First-principles data

crystal, space group, method, remark, result, experiment
TiPd12Cu3 intermetallic, "P4/mmm, #123", r2SCAN, -, states at the Fermi level per eV per atom of its element (Ti 3d) 0.80; states at the Fermi level per eV per atom of its element (Pd 4d) 1.02; states at the Fermi level per eV per atom of its element (Cu 3d) 0.21, -
magnesium titanium oxide MgTiO2, "P63/mmc, #194", r2SCAN+U, -, volume 9 Å³ per atom, -
Ti5TaCo6 intermetallic, "Immm, #71", r2SCAN, -, volume 14 Å³ per atom, -
calcium hexafluorozirconate, "Cmme, #67", r2SCAN, -, "electrons per atom (filled shells, Zr 4d) 1.5; band centre from the valence band top (filled shells, Zr 4d) -2.92 eV; electrons per atom (filled shells, F 2p) 5.6; band centre from the valence band top (filled shells, F 2p) -1.69 eV", -
dysprosium iridium silicide DyIrSi3, "I4mm, #107", r2SCAN + spin-orbit coupling, "The undoped crystal's own electrons and holes change the coefficient by 10 μV/K or more up to 10²¹ per cm³ at 300 K, up to 10²¹ at 600 K and up to 10²¹ at 900 K, and the second set's often at heavier doping and lower temperature too. Those values hang on the overlap, and on giving electrons and holes the same relaxation time. In the DFT code and without spin-orbit coupling, HSE06 gives these bands no gap", undoped conductivity over relaxation time (300 K) 340 ×10¹⁸ per Ω m s; undoped conductivity over relaxation time (600 K) 340 ×10¹⁸ per Ω m s; undoped conductivity over relaxation time (900 K) 340 ×10¹⁸ per Ω m s, -
Si/Si0.28125Ge0.71875 heterojunction grown on Si0.65625Ge0.34375(001), -, HSE06 + spin-orbit coupling, -, electron barrier from the first layer into the second 0.477 eV; hole barrier from the first layer into the second -0.577 eV; calculated first layer's gap 0.896 eV; calculated second layer's gap 0.796 eV, -
In2Ga3As3S3, "Pmm2, #25", r2SCAN+rVV10, -, bulk over shear modulus 2.01; longitudinal sound speed 4.02 km/s; transverse sound speed 2.20 km/s; mean sound speed 2.45 km/s; Debye temperature 252 K; minimum lattice thermal conductivity 0.56 W/(m K), -
VRuCu2 intermetallic, "P4/mmm, #123", PBEsol, -, elastic constant C13 163.1 GPa; elastic constant C33 292.4 GPa; elastic constant C44 124.3 GPa; largest spin moment on one atom 0.090 μB; Poisson's ratio (Hill average) 0.346, -
Cs2LuP2S7, "C2, #5", r2SCAN+rVV10, -, nearest neighbours (P–S) 1.99 Å; nearest neighbours (Lu–S) 2.71 Å; nearest neighbours (Cs–S) 3.36 Å, -
CrPHS, "R3m, #160", r2SCAN+rVV10, -, energy above hull 207 meV/atom; cohesive energy 3.54 eV/atom; density 3.56 g/cm³, -
potassium zinc tin fluoride K2ZnSnF6, "R-3, #148", r2SCAN + spin-orbit coupling, -, valence spin splitting 0.00 meV; valence spin splitting coefficient α 0.00 eV Å; conduction spin splitting 0.00 meV; conduction spin splitting coefficient α 0.00 eV Å, -
monoclinic WO3, P21/c, r2SCAN+rVV10, -, density 7.50 g/cm³; energy above competing phases -55 meV/atom; cohesive energy 6.57 eV/atom, "density = 7.16 g/cm³ (specific gravity), cohesive energy = 2439.8 kJ/mol (enthalpy of atomisation at 298.15 K)"
Cu3MgV4O14, P1, r2SCAN+DMFT at 600 K, -, "magnetic ions' share of the states at the poorer edge of the gap by DMFT, taken as 0 if there is no gap or a wide band sets it 28 %", -
sodium calcium oxide NaCa5O6, "C2/m, #12", r2SCAN, -, plasma frequency 1.33 eV; rms Fermi velocity 1.17 ×10⁵ m/s; resistivity times mean free path 36.8 ×10⁻¹⁶ Ω m²; lowest plasma frequency 1.29 eV; highest plasma frequency 1.38 eV; resistivity times mean free path along best axis 34.1 ×10⁻¹⁶ Ω m², -
Ti6Co2Ir intermetallic, "Immm, #71", r2SCAN, -, states at the Fermi level 0.93 per eV per atom, -
lanthanum nickel rhodium arsenide La2NiRh4As3, "P-4m2, #115", r2SCAN, -, bulk modulus 146 GPa, -